RbIn(0001) [R-3m] | r2SCAN+rVV10 | workfunction 1.78 eV
SrMgAsCl [R3m] | PET-OMat-S (machine-learned potential) | lowest ω_opt(Γ) (< 0 if imaginary) 87.64 cm^-1
RuOs2 [Cmcm], dilute limit of Cu doping | r2SCAN meta-GGA | enthalpy of solution of Cu 1.17 eV | enthalpy of dissolution per Cu atom at saturation 1.17 eV | lattice volume change per dissolved copper atom -1.4 Å3 | ΔH_sol(saturation) − ΔH_sol(elemental reference) 0.00 eV
TiGeTe6 [C2/m], Br on Te's site, site 4i at 0.35 0 0.98, in the growth that favours it most | r2SCAN+rVV10 with HSE06 band edges (remark: further charges may be stable) | defect formation energy at mid-gap 0.59 eV
YbZn2As2 [P-3m1] | HSE06 hybrid DFT | calculated band-gap energy 0.66 eV
Sc2Fe3Si(0001) [P63/mmc], slab: large | learned potential, on a structure that it relaxed and DFT didn't | E_ads of COOH (MLIP energy and geometry, no DFT relaxation) -2.73 eV | E_ads of HCOO (MLIP energy and geometry, no DFT relaxation) -3.33 eV | COOH adsorption energy minus HCOO adsorption energy from a machine learning potential on its own optimised structure without DFT reoptimisation 0.594 eV
Cu2InAlSeS3 [P1] | r2SCAN meta-GGA | Fröhlich polaron constant α of conduction electrons 0.292 | binding energy of the electron polaron 11 meV | electron-polaron mass m_pol 0.19 mₑ | hole Fröhlich coupling constant 0.719 | polaron binding energy for holes 26 meV | average LO phonon energy 36 meV
LiPd2Sn [Fm-3m], in the unit cell of ZrPd2Sn | PET-MAD-S 1.6 (machine-learned potential) | lowest ω_opt(Γ) (< 0 if imaginary) 65.03 cm^-1